{"compound": "RbK3In4Pb2Sn2", "space_group": "I4mm", "method": "r2SCAN meta-GGA", "unit-cell volume [Å³]": 836.7, "number of formula units Z": 2}
{"compound": "Ba6SrZr(BO3)6", "space_group": "R-3", "method": "r2SCAN+rVV10", "cell volume (hexagonal axes, Z = 3) [Å³]": 1380}
{"compound": "CsTaCl6", "space_group": "P4/nmm", "method": "r2SCAN+rVV10", "cell volume V (16 atoms) [Å³]": 505.4, "volume per atom [Å³]": 31.59}
{"compound": "Cd2MnI5Cl", "space_group": "Cm", "method": "rVV10", "unit-cell volume [Å³]": 614.4, "number of atoms in the cell": 18}
{"compound": "Ga2Al4N3As3", "space_group": "P3m1", "method": "DFT (PBEsol)", "unit cell volume (Z = 1) [Å³]": 194.2, "volume per atom [Å³]": 16.18}
{"compound": "TaNbCu3Ru3", "space_group": "P4mm", "method": "DFT (PBEsol)", "unit cell volume (Z = 1) [Å³]": 110.1}
{"compound": "Tl3BiSe4", "space_group": "I-43m", "method": "r2SCAN+rVV10", "cell volume V [Å³]": 455.5, "number of atoms in the cell": 16}
{"compound": "HfTiV2O8", "space_group": "Pm", "method": "r2SCAN meta-GGA", "cell volume [Å³]": 203.6, "number of formula units Z": 1, "volume per atom [Å³]": 16.97}
{"compound": "LiMg2Ag", "space_group": "Fm-3m", "method": "revTPSS", "unit-cell volume (16 atoms) [Å³]": 289.3}
{"compound": "Ca8Ir", "space_group": "Fm-3m", "method": "SG4", "unit-cell volume (36 atoms) [Å³]": 1364}
{"compound": "Ca3Zr2Bi3", "space_group": "P63/mcm", "method": "r2SCAN+rVV10", "volume of the conventional unit cell (Z = 2) [Å³]": 444.2}
{"compound": "CrTa5Te4", "space_group": "Cmmm", "method": "r2SCAN+rVV10", "volume of the unit cell (Z = 2) [Å³]": 434.4}